DFT results

Crystal & Space group & Theory & Result \\
\hline
PtSe2 & P-3m1 & vdW-DF2 & unit-cell volume 74.16 Å³; number of formula units Z 1 \\
Al5 Ti1 & Amm2, No. 38 & SCAN & unit-cell volume 192.2 Å³; number of formula units Z 2 \\
Ni1 Sm1 Ti1 & P4/nmm, No. 129 & r²SCAN & unit-cell volume (Z = 2) 118.1 Å³; volume per atom 19.69 Å³ \\
Al2 Be1 N4 Si1 & I-42m, No. 121 & r²SCAN & unit-cell volume (Z = 2) 150.4 Å³ \\
Fe13Co2Ir & P4/mmm & HSE & unit-cell volume 197.8 Å³; number of atoms in the cell 16; volume per atom 12.36 Å³ \\
TiNiGe & Pnma & r²SCAN & unit-cell volume 164.5 Å³; number of formula units Z 4; volume per atom 13.71 Å³ \\
trigonal cesium bismuth bromide & - & optB88-vdW & unit-cell volume (14 atoms) 537.3 Å³ \\
monoclinic copper germanium sulfide & - & r²SCAN & unit-cell volume (Z = 4) 438.5 Å³ \\
C1 Cl2 Cr2 & P-3m1, No. 164 & HSE06+D3 & unit-cell volume (Z = 1) 72.00 Å³ \\
N2 Ta1 Ti1 & P4/mmm, No. 123 & GGA-PBE & unit-cell volume (4 atoms) 40.50 Å³ \\
Bi1 Ga1 Mg1 & P3m1, No. 156 & r2SCAN+rVV10 & unit-cell volume 75.27 Å³; number of formula units Z 1 \\
rocksalt yttrium antimonide & Fm-3m, No. 225 & GGA-PBE & unit-cell volume 239.6 Å³; number of atoms in the cell 8 \\
Ag12 Au21 Pd1 Pt2 & P-1, No. 2 & r²SCAN & unit-cell volume (36 atoms) 618.5 Å³; volume per atom 17.18 Å³ \\
titanium dioxide (TiO$_{2}$) & P4$_{2}$/nmc, No. 137 & GGA-PBE & unit-cell volume 61.14 Å³; number of formula units Z 2 \\
Mo1 O5 Si1 & P2$_{1}$2$_{1}$2$_{1}$, No. 19 & r2SCAN+U+rVV10 & unit-cell volume (Z = 4) 385.0 Å³ \\
potassium iodate (KIO$_{3}$) & Pnma, No. 62 & r²SCAN & unit-cell volume (Z = 4) 376.0 Å³; volume per atom 18.80 Å³ \\